We ran r2SCAN with HSE06 band edges on Li on Mg's site in AgMgAsO4 [I-4] (in equilibrium with the phases into which the crystal would decompose) (remark: further charges may be stable) and found that its formation energy with Fermi level at valence band top (charge 0) is 0.88 eV and its formation energy with Fermi level at valence band top (charge -1) is 2.46 eV.
When a holmium atom occupying a silver lattice site in Ag$_2$GeTeS$_2$ [#44] (at the defect's most favorable μ limit) is calculated with r2SCAN+rVV10 with HSE06 band edges (remark: further charges may be stable), the formation energy with Fermi level at valence band top (charge +2) is 0.94 eV, the formation energy with Fermi level at valence band top (charge +1) is 1.80 eV, the formation energy with Fermi level at valence band top (charge 0) is 2.50 eV, the formation energy with Fermi level at valence band top (charge -1) is 3.50 eV and the formation energy with Fermi level at valence band top (charge -2) is 4.89 eV.
We ran r2SCAN with HSE06 band edges on Mg on In's site in luzonite-type InGa3P4 [P-43m] (in the growth that favours it most) and found that its formation energy with Fermi level at valence band top (charge 0) is 1.30 eV and its formation energy with Fermi level at valence band top (charge -1) is 1.36 eV.
We ran r2SCAN+rVV10 with HSE06 band edges on a strontium atom occupying a silver lattice site in K$_3$Ag$_3$As$_2$ [#166] (at the defect's most favorable μ limit) and found that its formation energy with Fermi level at valence band top (charge +1) is 1.46 eV, its formation energy with Fermi level at valence band top (charge 0) is 2.89 eV and its formation energy with Fermi level at valence band top (charge -1) is 5.12 eV.